crystal	symmetry	method	result
GeSSe	I212121	r2SCAN	volume 26.2 A^3/atom
C2/c SrGeO3(100) on I-42d AgAlTe2(110)	-	r2SCAN+rVV10	work per unit area to separate the interface into two free surfaces 0.73 J/m^2; minimum interfacial distance 1.74 Å; interfacial dipole energy -1.60 eV